Calculated properties

[r²SCAN] CsIr₂SbAs (I4mm): cell volume V (Z = 2) = 261.1 Å³
[r²SCAN] Ba5AgSi2 (I4/mcm): cell volume V = 1265 Å³, number of formula units Z = 4
[GGA-PBE] Zr₃Ru (P4/mmm): cell volume V = 80.76 Å³, number of formula units Z = 1
[GGA-PBEsol] Al₃BNP₃ (Cm): cell volume V (Z = 2) = 248.7 Å³
[PET-OMAD-S (machine-learned potential)] HfSc₃N₄ (Pm-3m): cell volume V = 88.96 Å³, number of atoms in the cell = 8
[r²SCAN] BaVO2(PO4) (C2): cell volume V = 254.7 Å³, number of atoms in the cell = 18, volume per atom = 14.15 Å³
[r²SCAN] HfZrSi₂O₈ (Pm): cell volume V (12 atoms) = 128.3 Å³
[MACE-MPA-0 (machine-learned potential)] TiNbCN (R3m): cell volume V (hexagonal axes) = 125.3 Å³, number of atoms in the cell = 12
[r²SCAN] LiEuF₃ (Pm-3m): cell volume V (Z = 1) = 55.70 Å³, volume per atom = 11.14 Å³
[GGA-PBEsol] GeS2 (I4/mcm): cell volume V = 222.6 Å³, number of formula units Z = 4
[MACE-MPA-0 (machine-learned potential)] RuCo₂Ni₂Si₁₀ (R3m): cell volume V (hexagonal axes, 45 atoms) = 609.1 Å³, volume per atom = 13.54 Å³
[GGA-PBEsol] chalcopyrite silver indium telluride: cell volume V = 528.1 Å³, number of formula units Z = 4, volume per atom = 33.01 Å³
[GGA-PBEsol] rock-salt vanadium carbide: cell volume V = 69.90 Å³, number of formula units Z = 4
[PET-OMat-S (machine-learned potential)] Ti₂IrNiSi₂ (P2₁/m): cell volume V = 167.5 Å³, number of atoms in the cell = 12
[GGA-PBEsol] MgInSnSb (P4mm): cell volume V = 98.91 Å³, number of formula units Z = 1
[GGA-PBE] SrRhAl2 (Cmcm): cell volume V (Z = 4) = 354.9 Å³
[r²SCAN] In₂AlAsSb₂ (Imm2): cell volume V = 369.2 Å³, number of atoms in the cell = 12
[r²SCAN+rVV10] Rb₂PO₃ (C2/m): cell volume V = 469.2 Å³, number of atoms in the cell = 24, volume per atom = 19.55 Å³
[r²SCAN] GeSi₃ (Imm2): cell volume V = 331.0 Å³, number of formula units Z = 4, volume per atom = 20.69 Å³
[optPBE-vdW] TaRhPdAg (Pmmm): cell volume V (4 atoms) = 64.28 Å³
[r²SCANh] Pb₃Cd₂O₈ (P6₃mc): cell volume V (26 atoms) = 382.2 Å³
[r²SCAN] Ba₃Ru₂O₉ (Cmcm): cell volume V = 842.8 Å³, number of formula units Z = 4, volume per atom = 15.05 Å³
[HSE06+D3] Bi2CuCoO6 (P1): cell volume V = 246.2 Å³, number of formula units Z = 2, volume per atom = 12.31 Å³
[r²SCAN] Sc6FeRu5 (Immm): cell volume V = 394.6 Å³, number of formula units Z = 2
[r²SCAN] CaFeGe (P4/nmm): cell volume V = 120.4 Å³, number of atoms in the cell = 6
[r²SCAN+U] Fe3O2F5 (C2): cell volume V (Z = 4) = 452.4 Å³
[r²SCAN] SrCu₂Zn₅ (Immm): cell volume V (16 atoms) = 276.3 Å³
[GGA-PBEsol] In₃Al₂N₄As (Imm2): cell volume V = 306.9 Å³, number of atoms in the cell = 20
[GGA-PBEsol] CaH₂ (calcium hydride) (Fm-3m): cell volume V = 154.7 Å³, number of atoms in the cell = 12
[r²SCAN] Ag₂Mn₂InS₆ (C2/m): cell volume V (Z = 2) = 424.6 Å³, volume per atom = 19.30 Å³
[GGA-PBEsol] RbNaAg₂Se₂ (P-3m1): cell volume V (6 atoms) = 149.6 Å³, volume per atom = 24.94 Å³
[GGA-PBEsol] Ga₂Al₃P₃As₂ (R3m): cell volume V (hexagonal axes) = 638.4 Å³, number of formula units Z = 3, volume per atom = 21.28 Å³